With r2SCAN meta-GGA, we obtain for orthorhombic zirconium phosphate tungstate an εs of 8.8.

With GGA-PBEsol, we obtain for AuAlSiSe4 in I-4 an εs of 11.8.